Co1 Fe1 Rh1 V1 in Pmmm by GGA-PBEsol (remark: another spin order may be lower) → magnetic moment per formula unit 1.21 μB
In1 Ir1 La1 Sn2 in P4/nmm by r²SCAN → net moment 0.00 μB/formula unit
Ca2 N3 P1 in Cmc2_1 by r²SCAN → total spin moment per formula unit 0.00 μB
Pt1 S1 Se3 V1 in P3m1 by TPSS (remark: another spin order may be lower) → magnetic moment 1.23 μB/formula unit
potassium germanide (KGe) in Cmcm by r²SCAN → net magnetic moment 0.00 μB per formula unit
Fe3 Mg2 O9 Sb1 in P6_3/mcm by r2SCAN+U → total spin moment 0.00 μB per formula unit
ScLaBiRuO6 in R3 by GGA-PBEsol (remark: another spin order may be lower) → magnetic moment 1.0 μB/formula unit
Ba3CdO4 in R-3c by r²SCAN → total magnetic moment 0.00 μB/formula unit
Br8 Cr1 Li6 in I4/mmm by r2SCAN+U → net moment per formula unit 4.00 μB
Ge15 O56 Sc16 Ti1 in R-3m by r²SCAN → magnetic moment per formula unit 0.00 μB
Ag7 Se2 Te2 in Cm by r²SCAN → magnetic moment per formula unit 0.00 μB
Ca1 Mn1 Si1 in P4/nmm by r2SCAN+rVV10 → net moment 0.00 μB/formula unit
C1 F6 Rb2 in I-42m by GGA-PBE → magnetic moment 0.00 μB per formula unit
N14 Sc8 Ti7 in C2/m by r²SCAN → magnetic moment 0.00 μB/formula unit
perovskite potassium cobalt trifluoride in Pm-3m by LAK (remark: in its own antiferromagnetic order) → magnetic moment 0.00 μB per formula unit
Bi2 K4 Zn1 in C222_1 by r2SCAN+rVV10 → net magnetic moment 0.00 μB/formula unit
cadmium polonide (CdPo) in F-43m by r2SCAN+rVV10 → magnetic moment 0.00 μB/formula unit
Na1 O6 Tc2 Y1 in R3 by r²SCAN → magnetic moment per formula unit 0.00 μB
Cr1 F6 K1 Mg1 in R-3m by r2SCAN+U → magnetic moment 0.00 μB per formula unit
Lu4 Mo3 O24 W3 in P2_12_12 by r²SCAN → magnetic moment per formula unit 0.00 μB
Fe1 Mn1 Se2 in P-4m2 by TM (remark: other calculations of this phase find no net moment) → magnetic moment 3.67 μB/formula unit
Al3 O6 Ti1 in R3 by GGA-PBE (remark: another spin order may be lower) → total spin moment per formula unit 1.0 μB
calcium iodate (Ca(IO3)2) in P2_1 by r²SCAN → total magnetic moment 0.00 μB per formula unit
F7 Mn1 Ni1 Tl2 in Imma by r²SCAN (remark: another spin order may be lower) → magnetic moment 2.00 μB per formula unit